ytterbium (space group Im-3m, cubic)
functional: DFT (r2SCAN)
Yb 5d PDOS per atom integrated over occupied states: 1.5
centroid of the occupied Yb 5d PDOS (E_F = 0): -1.16 eV
Yb 4f PDOS per atom integrated over occupied states: 13.8
centroid of the occupied Yb 4f PDOS (E_F = 0): -0.35 eV

K3Pr2HoTe6 (potassium praseodymium holmium telluride) (space group C2/m, monoclinic)
functional: r2SCAN+rVV10
K 3p PDOS per atom integrated over occupied states: 6.0
potassium 3p band centre (filled states only, valence band top at zero): -13.67 eV
Pr 5d PDOS per atom integrated over occupied states: 1.9
Ho 5d PDOS per atom integrated over occupied states: 1.8
Te 5s PDOS per atom integrated over occupied states: 1.7
tellurium 5s band centre (filled states only, valence band top at zero): -10.00 eV